{"formula": "Ni-doped Cu6Sn5 (Ni on 6/12 Cu sites)", "xc": "r2SCAN", "(V_compound − V_elements)/V_elements [%]": -9.56, "heat of formation (ΔH_form) [eV/atom]": -0.188, "formation energy relative to competing phases [eV/atom]": -0.021}
{"formula": "a-NiAlNbW (atomic ratio Ni:Al:Nb:W = 59:22:12:7)", "xc": "r2SCAN", "remark": "a learned potential made the glass; some cells are partly ordered", "vibrational entropy at 300 K [k_B per atom]": 3.55, "ZPVE [meV/atom]": 38.2}
{"formula": "Y-Sc-In compound Y3ScIn", "sg": "Cmcm, orthorhombic", "xc": "r2SCAN", "ΔE_hull [meV/atom]": 75, "cohesive energy (E_coh) [eV atom⁻¹]": 3.98, "electronic density of states at the Fermi level N(EF) [per eV per atom]": 0.78, "Sommerfeld constant without mass enhancement [mJ/(mol K²)]": 9.20, "density [g cm⁻³]": 4.96}
{"formula": "Sr-Ag-In compound Sr5Ag2In", "sg": "I4/mcm, tetragonal", "xc": "r2SCAN", "ΔE_hull [meV/atom]": 0.0, "cohesive energy (E_coh) [eV atom⁻¹]": 2.47, "electronic density of states at the Fermi level N(EF) [per eV per atom]": 0.63, "Sommerfeld constant without mass enhancement [mJ/(mol K²)]": 11.92, "density [g cm⁻³]": 4.35}
{"formula": "CuRb2Br2Cl2", "sg": "Cmce, orthorhombic", "xc": "r²SCAN+rVV10", "vibrational entropy at 50 K [J/(mol K)]": 58.1, "vibrational entropy at 100 K [J/(mol K)]": 137.9, "vibrational entropy at 200 K [J/(mol K)]": 243.6, "vibrational entropy at 298 K [J/(mol K)]": 310.1, "vibrational entropy at 600 K [J/(mol K)]": 429.8, "vibrational entropy at 1000 K [J/(mol K)]": 518.7}
{"formula": "CuLa2SbS6", "sg": "P21/c, monoclinic", "xc": "r2SCAN", "ΔE_hull [meV/atom]": 74, "cohesive energy (E_coh) [eV atom⁻¹]": 4.55, "electronic density of states at the Fermi level N(EF) [per eV per atom]": 0.05, "Sommerfeld constant without mass enhancement [mJ/(mol K²)]": 1.1, "density [g cm⁻³]": 4.92, "formation energy per atom including spin-orbit coupling [eV atom⁻¹]": -1.347}
{"formula": "MgBe2Se3", "sg": "Cc", "xc": "r2SCAN", "vibrational entropy at 50 K [J/(mol K)]": 13.2, "vibrational entropy at 100 K [J/(mol K)]": 45.0, "vibrational entropy at 200 K [J/(mol K)]": 105.0, "vibrational entropy at 298 K [J/(mol K)]": 151.8, "vibrational entropy at 600 K [J/(mol K)]": 247.2, "vibrational entropy at 1000 K [J/(mol K)]": 321.6}
{"formula": "La-Fe-Pd compound La8FePd2", "sg": "C2/m, monoclinic", "xc": "r2SCAN", "ΔE_hull [meV/atom]": 137, "cohesive energy (E_coh) [eV atom⁻¹]": 4.22, "electronic density of states at the Fermi level N(EF) [per eV per atom]": 0.90, "Sommerfeld constant without mass enhancement [mJ/(mol K²)]": 23.3, "density [g cm⁻³]": 6.35}
{"formula": "SrSiF", "sg": "R-3m, rhombohedral", "xc": "r2SCAN", "vibrational entropy at 50 K [J/(mol K)]": 5.7, "vibrational entropy at 100 K [J/(mol K)]": 23.1, "vibrational entropy at 200 K [J/(mol K)]": 57.6, "vibrational entropy at 298 K [J/(mol K)]": 83.4, "vibrational entropy at 600 K [J/(mol K)]": 132.9, "vibrational entropy at 1000 K [J/(mol K)]": 170.4}
{"formula": "Nb-Fe-Co compound NbFe4Co", "sg": "F-43m, cubic", "xc": "PBEsol+DMFT", "Sommerfeld coefficient [mJ/(mol K²)]": 125.10}
{"formula": "RhTeS", "sg": "P213, cubic", "xc": "r2SCAN", "ΔE_hull [meV/atom]": 96, "cohesive energy (E_coh) [eV atom⁻¹]": 3.98, "electronic density of states at the Fermi level N(EF) [per eV per atom]": 0.61, "Sommerfeld constant without mass enhancement [mJ/(mol K²)]": 4.35, "density [g cm⁻³]": 7.55, "formation energy per atom including spin-orbit coupling [eV atom⁻¹]": -0.416}
{"formula": "LaMg3Sb3 (lanthanum magnesium antimonide)", "sg": "R-3, rhombohedral", "xc": "r²SCAN+rVV10", "vibrational entropy at 50 K [J/(mol K)]": 35.7, "vibrational entropy at 100 K [J/(mol K)]": 98.7, "vibrational entropy at 200 K [J/(mol K)]": 196.0, "vibrational entropy at 298 K [J/(mol K)]": 260.4, "vibrational entropy at 600 K [J/(mol K)]": 378.7, "vibrational entropy at 1000 K [J/(mol K)]": 467.6}
{"formula": "MnFeGe2 (manganese iron germanide)", "sg": "P4/mmm, tetragonal", "case": "constrained to the MnFeSi2 lattice", "xc": "PBEsol+DMFT", "Sommerfeld coefficient [mJ/(mol K²)]": 12.240}
{"formula": "ZnB4O7", "sg": "Cmcm", "xc": "a learned potential, quasi-harmonic to first order, at constant pressure, without any electrons' part, on a structure that the potential relaxed and DFT didn't", "constant-pressure heat capacity at room temperature from a machine-learning potential [J/(mol K)]": 149}
{"formula": "TaNiGe (tantalum nickel germanide)", "sg": "P4/nmm, tetragonal", "xc": "r2SCAN", "ΔE_hull [meV/atom]": 52, "cohesive energy (E_coh) [eV atom⁻¹]": 5.89, "electronic density of states at the Fermi level N(EF) [per eV per atom]": 0.46, "Sommerfeld constant without mass enhancement [mJ/(mol K²)]": 3.24, "density [g cm⁻³]": 12.26, "formation energy per atom including spin-orbit coupling [eV atom⁻¹]": -0.400}
{"formula": "La-Ag-Zn compound LaAgZn", "sg": "C2/m, monoclinic", "xc": "r2SCAN", "ΔE_hull [meV/atom]": 11, "cohesive energy (E_coh) [eV atom⁻¹]": 3.10, "electronic density of states at the Fermi level N(EF) [per eV per atom]": 0.69, "Sommerfeld constant without mass enhancement [mJ/(mol K²)]": 4.89, "density [g cm⁻³]": 7.41}